Tl3TaSe2S2 (Fmm2) by r2SCAN+rVV10 → energy above the ground-state hull 0.0 meV per atom, cohesive energy 4.11 eV per atom, volumetric mass density 7.20 g/cc, DFT+SOC formation energy -0.679 eV per atom
monoclinic RbTaO3, V_O defect, site 4i at 0.12 0 0.45, in the growth that favours it most by r2SCAN with HSE06 band edges → formation energy with the Fermi level at midgap -1.11 eV
HgZn2Te3 (Cc) by r2SCAN's bands fitted to HSE06's (with spin-orbit coupling) → energy gap E_g of the band structure used, at the HSE06+SOC level 1.07 eV
Mg2NbN3 (C2/c), self-trapped electron by DFT-r2SCAN (remark: no self-trapped carrier was found) → E_trap 0.00 eV
Rb2NbBr6 (I4/mmm) by r2SCAN+rVV10 → formation enthalpy -1.5 eV per atom
Sc2NS (R-3m) by DFT-r2SCAN → volumetric mass density 3.93 g/cc, energy relative to competing phases 40 meV per atom, N(E_F) 0.36 per eV per atom
TiRhAu2 (P4/nmm) by DFT-r2SCAN → plasma energy 4.15 eV, Fermi velocity v_F (rms) 4.09 ×10⁵ m/s, ρλ 12.9 ×10⁻¹⁶ Ω m², minimum plasma frequency 4.05 eV, maximum plasma frequency 4.34 eV, figure of merit ρλ along the optimal transport axis 10.6 ×10⁻¹⁶ Ω m²
Sc3ZrN4 (Cmmm) by DFT-r2SCAN → room-temperature resistivity 11 μΩ·cm
CoRuSe2 (P-4m2) by r2SCAN+rVV10 → worst-axis resistivity scaling figure of merit ρ_0 × λ 159 ×10⁻¹⁶ Ω m²
MgZn2Br6·6H2O (Immm) by r2SCAN+rVV10 → m_e* along a 0.38 m₀, m_e* along b 0.40 m₀, electron mass parallel to the c-axis 0.41 m₀
Ba2Sn3S8 (C2/m) by r2SCAN+rVV10 → stiffness matrix element C11 74.9 GPa, stiffness matrix element C12 26.3 GPa, stiffness matrix element C13 41.0 GPa, stiffness matrix element C22 74.0 GPa, stiffness matrix element C23 46.1 GPa, stiffness matrix element C33 80.8 GPa
Cu2Fe5(PO4)6 (P-1) by r2SCAN+U shifted to the HSE06 gap → static index of refraction (electronic only) 1.92, optical dielectric constant 3.68, n(589 nm) 1.92, birefringence in the long-wavelength limit 0.116, birefringence at a wavelength of 589 nm 0.221, E_onset (direct absorption, α = 1/μm) 1.61 eV
TiCr2Mn (F-43m) by DFT-r2SCAN → ε_2 at 3 eV excluding the intraband (Drude) term 19, ε_2 at 5 eV excluding the intraband (Drude) term 13
gallium(II) sulfide/In2Se3-up bilayer by HSE06 with r2SCAN's spin-orbit shift → computed bandgap of the bottom layer 1.50 eV, computed bandgap of the top layer 3.30 eV
LuNbOs2 (P4/mmm) by DFT-r2SCAN → avg. Bader vol. (Lu) 12.8 Å^3, avg. Bader vol. (Nb) 12.2 Å^3, avg. Bader vol. (Os) 21.9 Å^3
Sr2AlGeP (P21/m), Ni on Al's site by DFT-HSE06 → (0/1−) acceptor level above the valence band 0.24 eV, (0/1−) acceptor level below the conduction band 0.44 eV, (1−/2−) double acceptor level above the valence band 0.61 eV, (1−/2−) double acceptor level below the conduction band 0.08 eV